At the r2SCAN level, orthorhombic SrCuInSeS₂ (space group Cmc2₁) shows a volume of 22 Å³/atom. At the r2SCAN with HSE06 band edges level, a Ga-on-P antisite (Ga_P) in cubic GaP shows a zero phonon line (hole capture at charge -2) of 1.40 eV, a relaxation energy (hole capture at charge -2) of 0.21 eV, a mean phonon energy (hole capture at charge -2) of 31 meV, a lower bound on the Huang Rhys factor (hole capture at charge -2) of 6.8, a classical barrier to nonradiative capture (hole capture at charge -2) of 1.66 eV and an emission peak if radiative (hole capture at charge -2) of 1.19 eV. At the SOGGA level, Ga5N2As3 (space group R3m) (at 12 GPa) shows a volume of 16 Å³/atom. According to r2SCAN+U, triclinic Rb₂CeCuF₈ (space group P1̄) has a mean Bader charge (Rb) of 0.92 e, a mean Bader charge (Ce) of 2.66 e, a mean Bader charge (Cu) of 1.41 e and a mean Bader charge (F) of -0.74 e. According to r2SCAN+rVV10 with HSE06 band edges, S vacancy in ZrS2 (space group R-3m) (site 6c at 0 0 0.21) (remark: further charges may be stable) has a transition level above valence band (+2/+1) of 1.50 eV and a transition level below conduction band (+2/+1) of 0.13 eV. According to r2SCAN, tetragonal Ti₂NbPt (space group P4₂/mmc) has a field gradient Vzz (Ti) of 3.09 ×10²¹ V/m², a field gradient's asymmetry (Ti) of 0.01, a quadrupole coupling size (Ti) of 18.4 MHz, a highest NQR line (Ti) of 3.95 MHz, a field gradient Vzz (Nb) of 12.5 ×10²¹ V/m² and a field gradient's asymmetry (Nb) of 0.00. At the M06-SX level, tetragonal La₃GeN₂ (space group I4/mmm) shows a theoretical band gap of 0.0 eV. According to r2SCAN, orthorhombic Sr₂IrO₃ (space group Immm) has a shear modulus of 68.1 GPa, a Young's modulus of 172 GPa, a Poisson ratio of 0.26, a density of 7.59 g/cm³, a hydrostatic bulk modulus of 111 GPa and a universal anisotropy index of 1.3.